Simulation summary

formula, space group, case, theory, remark, energy of formation [eV per atom]
Li6SbAs, P4/mmm, 1 + 1 superlattice, DFT-PBEsol, -, -0.66
NbMoCo, #156, -, mBEEF, doubtful: it includes the strain energy of another functional's geometry, 0.28
Yb₄As₂O, #139, -, DFT-PBEsol, -, -1.95
Hf₂Pd₃Cu₂, #12, -, DFT (r2SCAN), -, -0.56
C2H4As4, Cc, -, DFT (LDA), doubtful: it includes the strain energy of another functional's geometry, 0.11
ordered LaAu₂Sn₁.₅Ge₀.₅, #115, -, DFT (r2SCAN), -, -0.64
LaAu2AgAl2, P-3m1, -, DFT-PBEsol, -, -0.60
Sc₂Fe₃Si₄, #14, -, DFT (r2SCAN), -, -0.48
Co₆HfTaTiSi₆, #42, -, hybrid DFT (HSE06), -, -0.48
BaNbO₃, #194, -, r²SCAN+rVV10, -, -3.14
KEuO₂, #166, -, DFT-PBEsol, -, -2.47
Rb2LiYF6, Fm-3m, -, DFT (r2SCAN), -, -3.60
Cu₂ZrAl, #123, -, DFT (r2SCAN), -, -0.23
PbCdOS, #186, -, DFT (r2SCAN), -, -0.94
CoGaRhS₄, #91, -, DFT (r2SCAN), -, -0.62
ordered Sr₀.₅Ca₀.₅O, #123, -, DFT (r2SCAN), -, -3.05